Calculated properties

Within r2SCAN+rVV10, amorphous As20Te80 (remark: a learned potential made the glass) is found to have a vibrational entropy S_vib at room temperature of 6.00 k_B per atom and a zero-point energy (ZPE) of 17.9 meV atom⁻¹.
Within r2SCAN+rVV10, Sn8As18Sb11Se63 glass (remark: a learned potential made the glass) is found to have a vibrational entropy S_vib at room temperature of 5.18 k_B per atom and a zero-point energy (ZPE) of 24.2 meV atom⁻¹.
Within r2SCAN+rVV10, 50ZrO2·25PbO·25TiO2 glass (remark: a learned potential made the glass) is found to have a vibrational entropy S_vib at room temperature of 2.60 k_B per atom and a zero-point energy (ZPE) of 64.1 meV atom⁻¹.
Within r2SCAN+rVV10, 71.8HfO2·21.8Y2O3·6.4Ta2O5 glass (remark: a learned potential made the glass) is found to have a vibrational entropy S_vib at room temperature of 2.51 k_B per atom and a zero-point energy (ZPE) of 65.3 meV atom⁻¹.
Within r2SCAN+rVV10, 47.1Bi2O3·52.9BaO glass (remark: a learned potential made the glass) is found to have a vibrational entropy S_vib at room temperature of 3.84 k_B per atom and a zero-point energy (ZPE) of 44.5 meV atom⁻¹.
amorphous Ge47Te53 was studied in r2SCAN+rVV10 (remark: a learned potential made the glass), where its vibrational entropy S_vib at room temperature equals 5.51 k_B per atom and its zero-point energy (ZPE) equals 20.7 meV atom⁻¹.
Within DFT (r2SCAN), Ta62Nb23Pd7B8 glass (remark: a learned potential made the glass) is found to have a vibrational entropy S_vib at room temperature of 4.40 k_B per atom and a zero-point energy (ZPE) of 30.3 meV atom⁻¹.
Hf0.68Zr0.17Al0.1Si0.05O0.78N0.78 glass was studied in r2SCAN+rVV10 (remark: a learned potential made the glass), where its vibrational entropy S_vib at room temperature equals 2.33 k_B per atom and its zero-point energy (ZPE) equals 71.8 meV atom⁻¹.
80.2In2O3·19.8WO3 glass was studied in r2SCAN+rVV10 (remark: a learned potential made the glass), where its vibrational entropy S_vib at room temperature equals 2.71 k_B per atom and its zero-point energy (ZPE) equals 62.1 meV atom⁻¹.
Within r2SCAN+rVV10, 90.1HfO2·9.9Sc2O3 glass (remark: a learned potential made the glass) is found to have a vibrational entropy S_vib at room temperature of 2.42 k_B per atom and a zero-point energy (ZPE) of 67.4 meV atom⁻¹.
amorphous Cu50Hf50 was studied in DFT (r2SCAN) (remark: a learned potential made the glass), where its vibrational entropy S_vib at room temperature equals 4.77 k_B per atom and its zero-point energy (ZPE) equals 24.6 meV atom⁻¹.
Within r2SCAN+rVV10, 50.3SnO2·15.5In2O3·13.5Ga2O3·20.6ZnO glass (remark: a learned potential made the glass) is found to have a vibrational entropy S_vib at room temperature of 2.49 k_B per atom and a zero-point energy (ZPE) of 65.8 meV atom⁻¹.
85TiO2·15ZrO2 glass was studied in r2SCAN+rVV10 (remark: a learned potential made the glass), where its vibrational entropy S_vib at room temperature equals 2.04 k_B per atom and its zero-point energy (ZPE) equals 74.1 meV atom⁻¹.
Within r2SCAN+rVV10, 78.4SnO2·18.6MgO·3.1Ga2O3 glass (remark: a learned potential made the glass) is found to have a vibrational entropy S_vib at room temperature of 2.29 k_B per atom and a zero-point energy (ZPE) of 69.5 meV atom⁻¹.
Within r2SCAN+rVV10, amorphous As38Si29Se33 (remark: a learned potential made the glass) is found to have a vibrational entropy S_vib at room temperature of 4.01 k_B per atom and a zero-point energy (ZPE) of 38.3 meV atom⁻¹.
Within r2SCAN+rVV10, amorphous Ge38In10Se52 (remark: a learned potential made the glass) is found to have a vibrational entropy S_vib at room temperature of 4.93 k_B per atom and a zero-point energy (ZPE) of 25.3 meV atom⁻¹.